Calculated properties

| formula | symmetry | functional | result |
|---|---|---|---|
| Cr2MnPd9 | P4/mmm | DFT-r2SCAN | energy above hull 8 meV/atom; cohesive energy 4.15 eV/atom; states at Fermi level 1.16 per eV per atom; unenhanced Sommerfeld coefficient 32.8 mJ/(mol K²); density 10.46 g/cm³ |
| La4Rh3Si | Pmm2 | DFT-r2SCAN | energy above hull 58 meV/atom; cohesive energy 5.37 eV/atom; states at Fermi level 0.56 per eV per atom; unenhanced Sommerfeld coefficient 10.56 mJ/(mol K²); density 7.59 g/cm³ |
| La2Pt2Sb | P4/mbm | DFT-r2SCAN | energy above hull 65 meV/atom; cohesive energy 5.60 eV/atom; states at Fermi level 0.59 per eV per atom; unenhanced Sommerfeld coefficient 7.00 mJ/(mol K²); density 10.58 g/cm³; formation energy with spin-orbit coupling -1.212 eV/atom |
| RhPt3 | Pmmm | DFT-r2SCAN | energy above hull 2 meV/atom; cohesive energy 5.64 eV/atom; states at Fermi level 1.24 per eV per atom; unenhanced Sommerfeld coefficient 11.72 mJ/(mol K²); density 19.05 g/cm³; formation energy with spin-orbit coupling -0.022 eV/atom |
| CaLa6In5 | Immm | DFT-r2SCAN | energy above hull 61 meV/atom; cohesive energy 3.68 eV/atom; states at Fermi level 0.77 per eV per atom; unenhanced Sommerfeld coefficient 21.6 mJ/(mol K²); density 6.27 g/cm³ |
| Ag2Zn3Al | C2/m | DFT-r2SCAN | energy above hull 89 meV/atom; cohesive energy 2.25 eV/atom; states at Fermi level 0.28 per eV per atom; unenhanced Sommerfeld coefficient 3.96 mJ/(mol K²); density 7.55 g/cm³ |
| Sr2Rh4IrSn3 | P-4m2 | DFT-r2SCAN | energy above hull 67 meV/atom; cohesive energy 4.75 eV/atom; states at Fermi level 0.61 per eV per atom; unenhanced Sommerfeld coefficient 14.3 mJ/(mol K²); density 8.86 g/cm³; formation energy with spin-orbit coupling -0.522 eV/atom |
| Zr2ZnC | Cmcm | DFT-r2SCAN | energy above hull 11 meV/atom; cohesive energy 5.80 eV/atom; states at Fermi level 0.37 per eV per atom; unenhanced Sommerfeld coefficient 3.52 mJ/(mol K²); density 6.60 g/cm³ |